{"formula": "tetragonal Zr2Ni2GaSb", "sg": "I-42d, no. 122", "case": "holes", "xc": "HSE06 with spin–orbit coupling", "highest power factor over relaxation time (300 K) [×10¹⁰ W/(m K² s)]": 22, "highest power factor over relaxation time (600 K) [×10¹⁰ W/(m K² s)]": 47, "highest power factor over relaxation time (900 K) [×10¹⁰ W/(m K² s)]": 61}
{"formula": "tetragonal Y2CoRuSi2", "sg": "P-4m2, no. 115", "xc": "r²SCAN", "colour CIELAB (L*)": 73, "colour CIELAB (a*)": -2, "colour CIELAB (b*)": 0.00, "colour CIELAB (C*)": 2}